Calculated properties

monoclinic Ca4AsTe2Br (space group P2/m, no. 10) | r2SCAN+rVV10 | E_above_hull: 39 meV per atom | cohesive energy of the solid: 4.13 eV per atom | volumetric mass density: 4.00 g/cm³ | DFT+SOC formation energy: -1.825 eV per atom